Simulation summary

## Sc4MgAgAl2 in R-3m
r²SCAN results
electric field gradient V$_{zz}$ at Al: -0.01 ×10²¹ V/m²

## Hg$_{2}$Rb$_{2}$TeO$_{6}$ in C2/m
r²SCAN results
Rb 4p PDOS per atom integrated over occupied states: 6.0
band center ε_4p − E$_{VBM}$ of occupied Rb states: -10.19 eV
Hg 5d PDOS per atom integrated over occupied states: 9.9
band center ε_5d − E$_{VBM}$ of occupied Hg states: -5.49 eV
Te 5s PDOS per atom integrated over occupied states: 0.7
band center ε_5s − E$_{VBM}$ of occupied Te states: -9.51 eV

## Y6Si2AsS3 in C2/m
r²SCAN results
absorption cross section per particle volume (C$_{abs}$/V) for a small sphere immersed in water, 400 to 700 nm: 16 μm²/μm³
absorption cross section per particle volume (C$_{abs}$/V) for a small sphere immersed in water, 700 to 1350 nm: 7.2 μm²/μm³

## BaCa$_{4}$Zn intermetallic in P4/mmm
r²SCAN results
density of states within about 0.2 eV of the Fermi energy: 1.231 states/eV per atom